Calculated properties

Formula; Symmetry; System; Functional; Result
Cu2ZrAs2 (copper zirconium arsenide); P-3m1, #164; -; HSE12s; lowest optical phonon at the zone centre (negative if imaginary) 88.22 cm⁻¹
ordered ZnTe0.5Se0.5; P3m1, #156; antisite Te on the Zn sublattice, site 1b at 1/3 2/3 0.47; DD-RSH-CAM; "transition level above valence band (+2/+1) 0.35 eV; transition level below conduction band (+2/+1) 1.62 eV; transition level above valence band (+1/0) 0.76 eV; transition level below conduction band (+1/0) 1.21 eV; transition level above valence band (0/-1) 1.37 eV; transition level below conduction band (0/-1) 0.59 eV"